formula; space group; method; refractive index; birefringence
orthorhombic BiSrO₂Cl; Cmcm, No. 63; r²SCAN, of the electrons alone, at long wavelengths; 1.970; 0.167